With r2SCAN, we obtain for B20 RuGe (space group P213) a unit cell volume (8 atoms) of 114.4 Å³. Calculations on Bi2 Ge1 Te4 (space group R-3m, No. 166) with optB88-vdW yield a cell volume V (hexagonal axes) of 699.3 Å³ and a number of atoms in the cell of 21. Calculations on BaNbVO6 (space group Pmc21) with r2SCAN+rVV10 yield a volume of the unit cell (Z = 2) of 233.6 Å³. With PBEsol, we obtain for Au1 Pb4 (space group Ccce, No. 68) a unit cell volume of 564.6 Å³, a number of atoms in the cell of 20 and a volume per atom of 28.23 Å³.